First-principles data

Ba3Nb2S7 [I4/mmm] was studied in r²SCAN, where its cell volume (24 atoms) equals 598.6 Å³. EuRh3B [Pm-3m] was studied in r2SCAN+rVV10, where its cell volume equals 74.15 Å³ and its number of formula units Z equals 1. W2S3Se [P21/m] was studied in PET-MAD-S 1.6+D3(BJ) (machine-learned potential), where its cell volume (12 atoms) equals 224.6 Å³. D022 VPt3 was studied in GGA-PBE, where its cell volume (8 atoms) equals 119.8 Å³ and its volume per atom equals 14.97 Å³. Within HSE06+D3, HfS2 [Fd-3m] is found to have a cell volume of 1080 Å³, a number of formula units Z of 16 and a volume per atom of 22.51 Å³. Rb3ReO4 [Imm2] was studied in GGA-PBEsol, where its cell volume (Z = 2) equals 348.1 Å³. Within GGA-PBEsol, Ni2CuIn2 [P3m1] is found to have a cell volume (Z = 1) of 77.97 Å³. Ta2Al3 [C2/m] was studied in r2SCAN+SOC, where its cell volume equals 163.9 Å³ and its number of atoms in the cell equals 10. (C5H9N4)(CH3O3S)·H2O [P-1] was studied in r2SCAN+rVV10, where its cell volume equals 539.4 Å³ and its number of formula units Z equals 2. Within r²SCAN, SrY2BeO5 [P-1] is found to have a cell volume of 245.7 Å³, a number of atoms in the cell of 18 and a volume per atom of 13.65 Å³. Pt9InAl2 [P4/mmm] was studied in r²SCAN, where its cell volume equals 182.5 Å³ and its number of atoms in the cell equals 12. Within r²SCAN, Li10Ti2Si3O15 [Cmc2_1] is found to have a cell volume (Z = 4) of 1230 Å³. Mn3Ga4 [C2/m] was studied in r²SCAN, where its cell volume (42 atoms) equals 636.3 Å³. NaCuInGaTe4 [I-4] was studied in PET-OMAD-S (machine-learned potential), where its cell volume equals 506.3 Å³ and its number of formula units Z equals 2. Y2RuPtZn [Imm2] was studied in HSE, where its cell volume equals 201.8 Å³ and its number of formula units Z equals 2. MgYPdCu [F-43m] was studied in SevenNet-l3i5 (machine-learned potential), where its cell volume (Z = 4) equals 301.8 Å³. Ta2MoGa [P4/mmm] was studied in r²SCAN, where its cell volume equals 66.08 Å³ and its number of atoms in the cell equals 4. Ti2WRe5 [R-3m] was studied in r²SCAN, where its cell volume (hexagonal axes) equals 358.8 Å³, its number of formula units Z equals 3 and its volume per atom equals 14.95 Å³. Ag4AuSnBiSb [I2_12_12_1] was studied in GGA-PBEsol, where its cell volume (32 atoms) equals 652.9 Å³. Sr2PdLiAs2 [Pmma] was studied in MACE-MPA-0 (machine-learned potential), where its cell volume (Z = 2) equals 283.5 Å³. CsRbAgBiCl6 [F-43m] was studied in TPSS, where its cell volume equals 1291 Å³, its number of atoms in the cell equals 40 and its volume per atom equals 32.27 Å³. GaAl2BN4 [I-42m] was studied in GGA-PBE, where its cell volume equals 152.8 Å³ and its number of formula units Z equals 2. Within GGA-PBE, TbMgAg [P-62m] is found to have a cell volume (9 atoms) of 214.7 Å³. zircon-type YbVO4 was studied in r2SCAN+D3, where its cell volume (24 atoms) equals 306.0 Å³.